Computed values

When AlPO4 (space group Imm2) is calculated with r²SCAN, the magnetization M is 0.0 μ_B/atom.

When Eu2 I2 Se1 (space group R-3m) is calculated with r²SCAN+rVV10, the magnetization M is 2.8 μ_B/atom.

When the Ba-V-Ag compound Ba3V4Ag3 (space group C2/m) is calculated with r²SCAN, the magnetization M is 0.1 μ_B/atom.

We ran r²SCAN+U on Sr3Mn2IrO9 (space group P-3m1) and found that its magnetization M is 0.3 μ_B/atom.

We ran r²SCAN+rVV10 on KRhNpSe3 (potassium rhodium neptunium selenide) (space group P2_1/m) and found that its magnetization M is 0.0 μ_B/atom.

We ran r²SCAN+U+rVV10 on MgFeCrO4 (magnesium iron chromium oxide) (space group Imma) and found that its magnetization M is 0.3 μ_B/atom.

When USn (space group P4/mmm) is calculated with optB88-vdW, the magnetization M is 1.1 μ_B/atom.

We ran r²SCAN on the (1 0 0) surface plane of U-Ni-Sn compound U2Ni2Sn (space group P4/mbm) (d_slab = 6.7 Å) (remark: doubtful: this method may have relaxed the cell to another structure than the given one) and found that its magnetization M is 1.0 μ_B/atom.

When Li3 Mn1 O14 P4 V1 (space group P1) is calculated with r²SCAN+U, the magnetization M is 0.3 μ_B/atom.